According to r2SCAN meta-GGA, BaSrMo2O8 [No. 119] has a high-frequency dielectric constant of 3.01, an ionic contribution to the dielectric constant of 4.32, an index of refraction of 1.73, a birefringence Δn of 0.104, a reflectivity below the band gap of 0.072 and an electronic polarizability α_e of 20.6 Å³ per formula unit.
At the r2SCAN meta-GGA level, YScNi2Zn [No. 44] (remark: metallic, and in good metals electrons carry most of the heat) shows a Pugh's ductility index (B/G) of 2.70, a longitudinal sound velocity of 4.99 km s⁻¹, a transverse speed of sound of 2.48 km s⁻¹, a Debye-averaged speed of sound of 2.79 km s⁻¹, a Debye characteristic temperature of 323 K and a minimal lattice thermal conductivity (k_min) of 0.84 W/(m K).
According to r2SCAN+rVV10, In2SiF6 [Fmmm] has an electron mass parallel to the a-axis of 0.53 m0, an electron effective mass along the b axis of 1.6 m0 and a m_e* along c of 2.3 m0.
At the HSE06 hybrid DFT level, Na2CdZn3AlGaS8 [P1] shows a calculated bandgap of 3.5 eV.
According to HSE06 hybrid DFT, Sb on Si's site next to Sb on Si's site in zinc-blende SiGe [F-43m] (an ordered alloy) has a pairing energy (Sb_Si[1+] + Sb_Si[1+] → (Sb_Si–Sb_Si)[2+], isolated defects minus complex) of -0.32 eV.
At the DFT (PBEsol) level, Ba4Pt2ZnCuSb4 [No. 44] (-1% uniaxial strain parallel to [001]) shows a lowest optical-branch frequency at the BZ center (negative for an imaginary mode) of 44.64 1/cm.
According to PBEsol+D3(BJ), K2LiF3 [C2/c] (remark: doubtful: the cell and its end members may not have kept one structure) has a formation energy referenced to the Fm-3m phases of KF and LiF of 120.8 meV/atom.
According to r2SCAN meta-GGA, Ba3CuGa3 [No. 12] has a magnetic moment of 0.0 μ_B/atom.
At the r2SCAN meta-GGA level, a NaAg3O2(110) slab [No. 72] (outermost layer O, subsurface Na2Ag2 and, on the other side, outermost layer O, subsurface 4 Ag) shows an average surface energy of 0.61 J m⁻² and an average tensile surface stress (τ_11 + τ_22)/2 of 0.2 N/m.
According to r2SCAN meta-GGA, Ba5O4 [I4/m] has a magnetic moment of 0.0 μ_B/atom.
According to HSE06 hybrid DFT, antisite Be on the Cu sublattice in Cu2BeSnSe4 [No. 82] (multiplicity 2, Wyckoff letter c, fractional position 0, 0.5, 0.25) has a charge-state transition level (0/1+) referenced to the VBM of 1.19 eV and a charge-state transition level (0/1+) under the CBM of 0.01 eV.
According to r2SCAN with spin–orbit coupling, electron carriers in hexagonal TiB2 (remark: The undoped crystal's own electrons and holes change the coefficient by 10 μV/K or more up to 10²¹ per cm³ at 300 K, up to 10²¹ at 600 K and up to 10²¹ at 900 K, and the second set's often at heavier doping and lower temperature too. Those values hang on the overlap, and on giving electrons and holes the same relaxation time. r2SCAN can close a real gap) has a S at carrier concentration 1e+18 cm⁻³ and T = 900 K of -46 μV/K, a S at carrier concentration 1e+19 cm⁻³ and T = 900 K of -46 μV/K, a S at carrier concentration 1e+20 cm⁻³ and T = 900 K of -46 μV/K and a S at carrier concentration 1e+21 cm⁻³ and T = 900 K of -46 μV/K.
According to r2SCAN+U, a CaVO2(21-34) slab [No. 166] (outermost layer CaVO2, subsurface CaVO2) has a Δz of surface O (positive away from the slab center) of -0.10 angstrom, a Δz of surface V (positive away from the slab center) of -0.23 angstrom and a Δz of surface Ca (positive away from the slab center) of 0.06 angstrom.
According to Boltzmann equation in r2SCAN+rVV10, CsDySiS4 [P212121] (temperature: 300) has a mean κ_lat at T = 300 K obtained by solving the phonon Boltzmann equation with r2SCAN force constants of 1.01 W/(m K), a smallest eigenvalue of the κ_L tensor at 300 K (r2SCAN-BTE) of 0.52 W/(m K), a κ_ph anisotropy ratio (max/min, 300 K, r2SCAN-BTE) of 2.96, a r2SCAN+vdW average phonon linewidth-to-frequency ratio at 300 K of 2.2 % and a wave-like tunneling fraction of the lattice thermal conductivity at 300 K from r2SCAN with van der Waals corrections of 10 %.
According to r2SCAN+rVV10, SrAc2S4 [No. 122] has an average electron effective mass of 0.60 m0.
At the r2SCAN+rVV10 level, P4S10 [No. 2] shows a Pugh's ductility index (B/G) of 1.78, a longitudinal sound velocity of 2.93 km s⁻¹, a transverse speed of sound of 1.66 km s⁻¹, a Debye-averaged speed of sound of 1.85 km s⁻¹, a Debye characteristic temperature of 188 K and a minimal lattice thermal conductivity (k_min) of 0.41 W/(m K).